When a crystalline Os3Zn electrode on a-ZrO2, with 4.5 interfacial O atoms per nm² is calculated with r2SCAN (remark: a learned potential made the glass), the electrode work function (WF) after interface cleavage is 5.656 eV and the ideal work of separation with unrelaxed surfaces is 1.449 J/m^2.
When a largely disordered Cu3Sc electrode on a-Al2O3 is calculated with r2SCAN (remark: a learned potential made the glass), the electrode work function (WF) after interface cleavage is 3.171 eV and the ideal work of separation with unrelaxed surfaces is 2.922 J/m^2.
We ran r2SCAN on a largely disordered MgPt electrode on a-HfO2 (remark: a learned potential made the glass) and found that its electrode work function (WF) after interface cleavage is 3.703 eV and its ideal work of separation with unrelaxed surfaces is 3.533 J/m^2.
We ran r2SCAN on largely disordered PbPd on amorphous Al2O3 with 4.5 O/nm² between them (remark: a learned potential made the glass) and found that its electrode work function (WF) after interface cleavage is 4.548 eV.
We ran r2SCAN on a largely disordered Zn3Ir electrode on a-ZrO2, with 7 interfacial O atoms per nm² (remark: a learned potential made the glass) and found that its electrode work function (WF) after interface cleavage is 5.039 eV.
We ran r2SCAN on a W electrode on a-HfO2 (remark: a learned potential made the glass) and found that its electrode work function (WF) after interface cleavage is 4.310 eV and its ideal work of separation with unrelaxed surfaces is 3.078 J/m^2.
We ran r2SCAN on crystalline Os on amorphous ZrO2 with 2 O/nm² between them (remark: a learned potential made the glass) and found that its electrode work function (WF) after interface cleavage is 5.591 eV and its ideal work of separation with unrelaxed surfaces is 1.481 J/m^2.
When a La electrode on a-HfO2 is calculated with r2SCAN (remark: a learned potential made the glass), the electrode work function (WF) after interface cleavage is 2.75 eV.
We ran r2SCAN on a crystalline Ti electrode on a-HfSiO4, with 2 interfacial O atoms per nm² (remark: a learned potential made the glass) and found that its electrode work function (WF) after interface cleavage is 4.015 eV and its ideal work of separation with unrelaxed surfaces is 3.357 J/m^2.
We ran r2SCAN on a largely disordered LuPt electrode on a-Al2O3, with 2 interfacial O atoms per nm² (remark: a learned potential made the glass) and found that its electrode work function (WF) after interface cleavage is 3.471 eV and its ideal work of separation with unrelaxed surfaces is 3.470 J/m^2.
When a Ni3Mg electrode on a-ZrO2 is calculated with r2SCAN (remark: a learned potential made the glass), the electrode work function (WF) after interface cleavage is 3.541 eV and the ideal work of separation with unrelaxed surfaces is 2.684 J/m^2.
We ran r2SCAN on a CoIn electrode on a-HfSiO4 (remark: a learned potential made the glass) and found that its electrode work function (WF) after interface cleavage is 4.10 eV and its ideal work of separation with unrelaxed surfaces is 0.309 J/m^2.
We ran r2SCAN on a LuTa electrode on a-HfO2 (remark: a learned potential made the glass) and found that its electrode work function (WF) after interface cleavage is 3.032 eV and its ideal work of separation with unrelaxed surfaces is 3.726 J/m^2.
We ran r2SCAN on TcSi on amorphous Al2O3 (remark: a learned potential made the glass) and found that its electrode work function (WF) after interface cleavage is 4.531 eV and its ideal work of separation with unrelaxed surfaces is 1.090 J/m^2.
We ran r2SCAN on a crystalline Ti3AlN4 electrode on a-Al2O3, with 4.5 interfacial O atoms per nm² (remark: a learned potential made the glass) and found that its electrode work function (WF) after interface cleavage is 5.870 eV.
We ran r2SCAN on a Rh3Mo electrode on a-HfO2 (remark: a learned potential made the glass) and found that its electrode work function (WF) after interface cleavage is 4.442 eV and its ideal work of separation with unrelaxed surfaces is 1.865 J/m^2.